Simulation summary

Task: estimate the r2SCAN result for trigonal Mg3Pd4Al2 (P-3m1).
Answer: energy above hull 46 meV/atom, cohesive energy 3.92 eV/atom, states at Fermi level 0.35 per eV per atom, unenhanced Sommerfeld coefficient 7.38 mJ/(mol K²) and density 6.62 g/cm³

Q: What does PBEsol+DMFT give for the trigonal PtNi2Cu3(11-20) surface (P3m1) (d_slab = 3.9 Å)?
A: The electronic heat capacity coefficient γ is 50.928 mJ/(mol K²).

Q: What does r²SCAN, quasi-harmonic to first order, at constant pressure, with the electrons' part, if any give for monoclinic FeCoSi2 (P21)?
A: The heat capacity at constant pressure at 300 K by r2SCAN is 85.2 J/(mol K).

Q: What does r²SCAN+rVV10 give for C4H4O4N2 (P21/c)?
A: The isochoric heat capacity (50 K) is 45 J/(mol K), the isochoric heat capacity (100 K) is 78 J/(mol K), the isochoric heat capacity (200 K) is 119 J/(mol K), the isochoric heat capacity (298 K) is 153 J/(mol K), the isochoric heat capacity (600 K) is 234 J/(mol K) and the isochoric heat capacity (1000 K) is 286 J/(mol K).

Task: estimate the PBEsol+DMFT result for a (100) surface slab of CaFe2SiP (thickness ≈ 8 Å).
Answer: electronic heat capacity coefficient γ 46.715 mJ/(mol K²)

Q: What does r2SCAN give for L12 Ni3Cu?
A: The energy above hull is 54 meV/atom, the cohesive energy is 4.41 eV/atom, the states at Fermi level is 0.83 per eV per atom, the unenhanced Sommerfeld coefficient is 7.84 mJ/(mol K²) and the density is 9.30 g/cm³.

Q: What does PBEsol give for tetragonal SnCSi6 (P-42m)?
A: The lowest optical phonon at the zone centre (negative if imaginary) is 62.10 cm⁻¹, the mean linear thermal expansion coefficient at 300 K is 2.368 10⁻⁶/K, the mean Grüneisen parameter at 300 K is 0.385, the heat capacity at constant pressure at 300 K is 160.24 J/(mol K) and the entropy at 298.15 K is 171.28 J/(mol K).

Task: estimate the PBEsol+DMFT at 600 K with a fixed double counting result for orthorhombic FeAl3Si2 (Pbcn).
Answer: magnetic ions' share of the states at the poorer edge of the gap by DMFT, taken as 0 if there is no gap or a wide band sets it 0.00 % and electronic heat capacity coefficient by DMFT 4.92 mJ/(mol K²)

Q: What does r²SCAN+rVV10 give for non-crystalline 71SnO2–18.7Ga2O3–10.3Al2O3 (mol%) (remark: a learned potential made the glass)?
A: The vibrational entropy at 300 K is 2.21 k_B per atom and the zero-point energy is 72.8 meV/atom.

Task: estimate the r2SCAN result for tetragonal Y3Pd12Ag (P4/mmm).
Answer: energy above hull 14 meV/atom, cohesive energy 4.69 eV/atom, states at Fermi level 0.66 per eV per atom, unenhanced Sommerfeld coefficient 25.0 mJ/(mol K²) and density 10.22 g/cm³

Task: estimate the r2SCAN result for tetragonal magnesium antimonate (MgSb2O6) (P42/mnm).
Answer: isochoric heat capacity (50 K) 13.5 J/(mol K), isochoric heat capacity (100 K) 51.3 J/(mol K), isochoric heat capacity (200 K) 118.8 J/(mol K), isochoric heat capacity (298 K) 159.3 J/(mol K), isochoric heat capacity (600 K) 203.4 J/(mol K) and isochoric heat capacity (1000 K) 216.9 J/(mol K)

Task: estimate the PBEsol+DMFT result for L12 VPd3 (ε_[001] = +3%, uniaxial).
Answer: electronic heat capacity coefficient γ 74.88 mJ/(mol K²)

Task: estimate the r2SCAN result for orthorhombic Y2FeSi4 (Amm2).
Answer: energy above hull 71 meV/atom, cohesive energy 5.08 eV/atom, states at Fermi level 0.42 per eV per atom, unenhanced Sommerfeld coefficient 6.86 mJ/(mol K²) and density 4.53 g/cm³

Q: What does r2SCAN give for orthorhombic ordered TiGa0.5Al2.5 (Pbam)?
A: The energy above hull is 40 meV/atom, the cohesive energy is 4.17 eV/atom, the states at Fermi level is 0.54 per eV per atom, the unenhanced Sommerfeld coefficient is 5.04 mJ/(mol K²) and the density is 4.05 g/cm³.

Q: What does r2SCAN give for orthorhombic Pd8ZnSb2 (Immm)?
A: The energy above hull is 18 meV/atom, the cohesive energy is 4.00 eV/atom, the states at Fermi level is 0.28 per eV per atom, the unenhanced Sommerfeld coefficient is 7.2 mJ/(mol K²), the density is 10.76 g/cm³ and the formation energy with spin-orbit coupling is -0.416 eV/atom.

Q: What does r2SCAN give for Pt6Ga8Ge (R-3)?
A: The energy above hull is 52 meV/atom, the cohesive energy is 4.63 eV/atom, the states at Fermi level is 0.19 per eV per atom, the unenhanced Sommerfeld coefficient is 6.6 mJ/(mol K²), the density is 12.07 g/cm³ and the formation energy with spin-orbit coupling is -0.558 eV/atom.

Q: What does r2SCAN give for shandite Co3InSnS2?
A: The energy above hull is 62 meV/atom, the cohesive energy is 3.98 eV/atom, the states at Fermi level is 0.14 per eV per atom, the unenhanced Sommerfeld coefficient is 2.24 mJ/(mol K²), the density is 7.30 g/cm³ and the formation energy with spin-orbit coupling is -0.300 eV/atom.

Task: estimate the r2SCAN result for tetragonal ZrNiSiP (P4/nmm).
Answer: energy above hull 103 meV/atom, cohesive energy 5.52 eV/atom, states at Fermi level 0.67 per eV per atom, unenhanced Sommerfeld coefficient 6.36 mJ/(mol K²) and density 5.90 g/cm³

Q: What does PBEsol+DMFT give for monoclinic PdTlSe (C2/m)?
A: The electronic heat capacity coefficient γ is 0.579 mJ/(mol K²).

Q: What does r2SCAN give for cubic RhBe (Pm-3m)?
A: The energy above hull is 0.0 meV/atom, the cohesive energy is 5.25 eV/atom, the states at Fermi level is 0.62 per eV per atom, the unenhanced Sommerfeld coefficient is 2.90 mJ/(mol K²) and the density is 8.80 g/cm³.
In experiments on RhBe (Pm-3m), the density is 9.036 g/cm³ (X-ray density).

Task: estimate the r2SCAN result for hexagonal La3MnAl3Sn2 (P-62m).
Answer: energy above hull 61 meV/atom, cohesive energy 4.19 eV/atom, states at Fermi level 0.46 per eV per atom, unenhanced Sommerfeld coefficient 9.81 mJ/(mol K²), density 5.81 g/cm³ and formation energy with spin-orbit coupling -0.606 eV/atom

Q: What does PBEsol+DMFT give for the tetragonal LaCoAs2(100) surface (P4/nmm) (d_slab = 11.7 Å)?
A: The electronic heat capacity coefficient γ is 9.764 mJ/(mol K²).

Task: estimate the r2SCAN result for trigonal CaIn6Sn2 (P-3m1).
Answer: cohesive energy 2.70 eV/atom, states at Fermi level 0.42 per eV per atom, unenhanced Sommerfeld coefficient 8.82 mJ/(mol K²), density 6.67 g/cm³ and formation energy with spin-orbit coupling -0.142 eV/atom

Q: What does r²SCAN, harmonic, at constant volume give for MgB2O4 (Pbcn)?
A: The harmonic heat capacity at 298 K by r2SCAN is 99.4 J/(mol K).